Simulation summary

## TiV₂Si₆ in C222, No. 21
r2SCAN results
elastic constant (C11): 384 GPa
elastic constant (C12): 48.3 GPa
elastic constant (C13): 60.7 GPa
elastic constant (C22): 386 GPa
elastic constant (C23): 65.1 GPa
elastic constant (C33): 464 GPa

## Zr3IrPt2Al3 in P-62m
r2SCAN results
elastic constant (C11): 205 GPa
elastic constant (C12): 156 GPa
elastic constant (C13): 137 GPa
elastic constant (C33): 228 GPa
elastic constant (C44): 77.2 GPa

## Ta₂Nb₉ in C2/m, No. 12
r2SCAN results
elastic constant (C11): 213 GPa
elastic constant (C12): 157 GPa
elastic constant (C13): 170 GPa
elastic constant (C22): 220 GPa
elastic constant (C23): 160 GPa
elastic constant (C33): 209 GPa

## Y₂IrSi₂ in C2/m, No. 12
r2SCAN results
elastic constant (C44): 86.1 GPa
elastic constant (C55): 68.6 GPa
elastic constant (C66): 91.4 GPa
elastic constant (C15): -10.7 GPa
elastic constant (C25): 1.2 GPa
elastic constant (C35): 5.7 GPa

## Bi₃ScS₆ in P2₁/m, No. 11
r2SCAN+rVV10 results
elastic constant (C46): 6.3 GPa

## Co₂Rh₂Ir₃ in C2/m, No. 12
r2SCAN results
elastic constant (C44): 195 GPa
elastic constant (C55): 144 GPa
elastic constant (C66): 131 GPa
elastic constant (C15): -12.9 GPa
elastic constant (C25): -22.4 GPa
elastic constant (C35): 58.9 GPa

## ErWB₄ in Pbam, No. 55
r2SCAN results
elastic constant (C44): 217 GPa
elastic constant (C55): 215 GPa
elastic constant (C66): 225 GPa

## Na2AgF4 in P21/c
r2SCAN results
elastic constant (C44): 21.6 GPa
elastic constant (C55): 17.8 GPa
elastic constant (C66): 11.5 GPa
elastic constant (C15): 4.9 GPa
elastic constant (C25): -0.4 GPa
elastic constant (C35): 16.6 GPa

## La₄GeAs₂Te in P2/m, No. 10
r2SCAN+rVV10 results
elastic constant (C46): 19.2 GPa

## Sc₅Mn₂C₇ in Cmmm, No. 65
r2SCAN results
elastic constant (C44): 129 GPa
elastic constant (C55): 47.8 GPa
elastic constant (C66): 73.4 GPa

## CsCl₄ in P2₁/c, No. 14
r2SCAN+rVV10 results
elastic constant (C44): 3.8 GPa
elastic constant (C55): 4.6 GPa
elastic constant (C66): 11.3 GPa
elastic constant (C15): -3.3 GPa
elastic constant (C25): -1.7 GPa
elastic constant (C35): 1.7 GPa

## BiSiF₇ in P2₁, No. 4
r2SCAN results
elastic constant (C46): 0.4 GPa

## colquiriite-type LiSrAlF₆
r2SCAN results
elastic constant (C11): 106 GPa
elastic constant (C12): 40.5 GPa
elastic constant (C13): 48.8 GPa
elastic constant (C33): 105 GPa
elastic constant (C44): 45.8 GPa
elastic constant (C15): 20.8 GPa

## As₂S₃ in C2/m, No. 12
r2SCAN+rVV10 results
elastic constant (C11): 21.8 GPa
elastic constant (C12): 14.6 GPa
elastic constant (C13): 9.0 GPa
elastic constant (C22): 123 GPa
elastic constant (C23): 26.3 GPa
elastic constant (C33): 43.2 GPa

## Y₃Pt₂Si₂ in Cmcm, No. 63
r2SCAN results
elastic constant (C44): 72.3 GPa
elastic constant (C55): 78.3 GPa
elastic constant (C66): 53.8 GPa

## Zn₂P₂S₇ in C2, No. 5
r2SCAN results
elastic constant (C46): 2.8 GPa

## CuGaSn in F4̄3m, No. 216
r2SCAN results
elastic constant (C11): 113 GPa
elastic constant (C12): 64.6 GPa
elastic constant (C44): 25.9 GPa

## NiMn₂Fe₃(PO₄)₆ in P1, No. 1
r2SCAN+U results
elastic constant (C45): 5.5 GPa
elastic constant (C46): -0.2 GPa
elastic constant (C56): -10.0 GPa

## Sr₂AuZn in P2₁/m, No. 11
r2SCAN results
elastic constant (C44): 13.9 GPa
elastic constant (C55): 12.1 GPa
elastic constant (C66): 16.9 GPa
elastic constant (C15): 3.8 GPa
elastic constant (C25): 0.3 GPa
elastic constant (C35): -2.7 GPa

## Y₂Pd₃Ge₂ in C2/m, No. 12
r2SCAN results
elastic constant (C44): 57.6 GPa
elastic constant (C55): 35.1 GPa
elastic constant (C66): 56.7 GPa
elastic constant (C15): -3.1 GPa
elastic constant (C25): -10.8 GPa
elastic constant (C35): 15.6 GPa

## Ba₂SnSbAs in P2₁/m, No. 11
r2SCAN+rVV10 results
elastic constant (C11): 37.5 GPa
elastic constant (C12): 17.9 GPa
elastic constant (C13): 25.8 GPa
elastic constant (C22): 56.1 GPa
elastic constant (C23): 27.6 GPa
elastic constant (C33): 48.6 GPa

## ScCr₂VO₆ in R3, No. 146
r2SCAN+U results
elastic constant (C11): 357 GPa
elastic constant (C12): 164 GPa
elastic constant (C13): 153 GPa
elastic constant (C33): 306 GPa
elastic constant (C44): 110 GPa
elastic constant (C14): -5.6 GPa

## Y5SiSe5 in C2/m
r2SCAN+rVV10 results
elastic constant (C46): 0.2 GPa

## YRu₂IrC in P4/mmm, No. 123
r2SCAN results
elastic constant (C11): 436 GPa
elastic constant (C12): 131 GPa
elastic constant (C13): 138 GPa
elastic constant (C33): 483 GPa
elastic constant (C44): 125 GPa
elastic constant (C66): 127 GPa